Simulation summary

1. PrIr3Be2 in P6/mmm: r²SCAN unit cell volume (6 atoms) 89.64 Å³
2. H₂I₄NaRb in I222: MACE-MPA-0 (machine-learned potential) volume of the unit cell 595.8 Å³, number of formula units Z 2
3. Al₃As₃InP in Cm: GGA-PBEsol unit-cell volume 297.9 Å³, number of formula units Z 2
4. Cd₂MgS₂Se in Imm2: GGA-PBEsol unit-cell volume 300.8 Å³, number of formula units Z 2
5. AgAu in P2₁/m: EAM (force field) conventional cell volume 67.42 Å³, number of formula units Z 2, volume per atom 16.85 Å³
6. IO₄Ta₂Te in Cm: r²SCAN unit-cell volume (32 atoms) 658.2 Å³, volume per atom 20.57 Å³
7. uranium trioxide in Pm3̄m: r2SCAN+U unit cell volume (Z = 1) 71.04 Å³
8. Ba3Ru2O7 in I4/mmm: r2SCAN+U unit cell volume (24 atoms) 345.6 Å³, volume per atom 14.40 Å³